At the vdW-DF3-opt1 level, Ba3MgSe4 in Pm-3m (remark: doubtful: the cell and its end members may not have kept one structure) shows a ΔE_mix vs. Fm-3m MgSe and Fm-3m BaSe of 183.1 meV atom⁻¹.